compound; space group; case; functional; remark; result
BaMg5Ga3; Cmcm; -; DFT (r2SCAN); -; E_form -0.26 eV per atom
Sb(0001) on Ta2O5(100) (B-type pentoxide structure); -; -; r2SCAN+rVV10; this method failed a lab check: a work of adhesion's change between two substrates; "work of separation 0.31 J/m²; work of adhesion (limited to the metal's work of cohesion) 0.31 J/m²"
UNi2B2C; I4/mmm; +2.25% uniaxial strain along [110], other dimensions held; DFT-PBEsol; -; "average nearest-neighbor distance ⟨d_NN⟩ 1.850 Å; shortest Ni nearest-neighbour distance 2.063 Å; longest Ni–neighbour distance in the first coordination sphere 2.063 Å"
MnRhAuAl2; I4mm; -; DFT (r2SCAN); -; "density 9.29 g/cc; energy relative to competing phases 105 meV/atom; atomisation energy per atom 4.47 eV per atom; DOS at E_F 0.57 per eV per atom"